Simulation summary

Crystal  Space group  Functional  Result
Ag2Zn3F8  C2/m  r2SCAN  Pugh ratio (K/G) 8.01; longitudinal wave velocity 3.81 km/s; transverse acoustic velocity 1.25 km/s; average speed of sound 1.42 km/s; Debye characteristic temperature 176 K; κ_min 0.61 W/mK
MnPd4CuGa2  P4/mmm  r2SCAN  minimum Pd–Cu interatomic distance 2.64 Å; minimum Pd–Ga interatomic distance 2.64 Å; minimum Mn–Pd interatomic distance 2.65 Å